Crystal & Space group & Method & Result \\
\hline
monoclinic Cs2C2O4 & P2_1/c & r²SCAN & elastic constant (C11) 36.4 GPa; elastic constant (C12) 17.4 GPa; elastic constant (C13) 14.9 GPa; elastic constant (C22) 34.8 GPa; elastic constant (C23) 17.8 GPa; elastic constant (C33) 40.2 GPa \\
BaNb2O6 & C2221 & r²SCAN & elastic constant (C11) 158 GPa; elastic constant (C12) 39.2 GPa; elastic constant (C13) 30.7 GPa; elastic constant (C22) 226 GPa; elastic constant (C23) 86.7 GPa; elastic constant (C33) 202 GPa \\
monoclinic CaV2O6 & C2/c & r²SCAN & elastic constant (C46) -3.4 GPa \\
BaZn & Cmcm & r²SCAN & elastic constant (C44) 6.9 GPa; elastic constant (C55) 0.4 GPa; elastic constant (C66) 11.2 GPa \\
Na3GdBr6 & P21/c & r2SCAN+rVV10 & elastic constant (C11) 29.0 GPa; elastic constant (C12) 16.2 GPa; elastic constant (C13) 12.5 GPa; elastic constant (C22) 43.9 GPa; elastic constant (C23) 13.8 GPa; elastic constant (C33) 34.6 GPa \\
monoclinic GaZrBr7 & Pc & r2SCAN+rVV10 & elastic constant (C44) 4.0 GPa; elastic constant (C55) 3.8 GPa; elastic constant (C66) 1.9 GPa; elastic constant (C15) 0.3 GPa; elastic constant (C25) 0.1 GPa; elastic constant (C35) 1.2 GPa \\
LuPd2Si & Pnma & r²SCAN & elastic constant (C11) 202 GPa; elastic constant (C12) 119 GPa; elastic constant (C13) 109 GPa; elastic constant (C22) 258 GPa; elastic constant (C23) 94.1 GPa; elastic constant (C33) 203 GPa \\
BiRuO5 & P1 & r2SCAN+rVV10 & elastic constant (C24) -0.9 GPa; elastic constant (C25) -0.1 GPa; elastic constant (C26) 15.8 GPa; elastic constant (C34) 1.0 GPa; elastic constant (C35) 1.7 GPa; elastic constant (C36) 3.8 GPa \\
tetragonal Hf5MnRh4 & P4/mmm & r²SCAN & elastic constant (C11) 254 GPa; elastic constant (C12) 165 GPa; elastic constant (C13) 137 GPa; elastic constant (C33) 295 GPa; elastic constant (C44) 59.1 GPa; elastic constant (C66) 66.1 GPa \\
cubic YAg3Co4O12 & Im-3 & r2SCAN+U & elastic constant (C11) 424 GPa; elastic constant (C12) 136 GPa; elastic constant (C44) 120 GPa \\
monoclinic CaV4O8 & Cm & r2SCAN+U & elastic constant (C44) 39.0 GPa; elastic constant (C55) 41.4 GPa; elastic constant (C66) 68.6 GPa; elastic constant (C15) -25.3 GPa; elastic constant (C25) -14.8 GPa; elastic constant (C35) -16.5 GPa \\
orthorhombic BaAsF & Cmcm & r2SCAN+rVV10 & elastic constant (C44) 28.9 GPa; elastic constant (C55) 25.6 GPa; elastic constant (C66) 36.7 GPa \\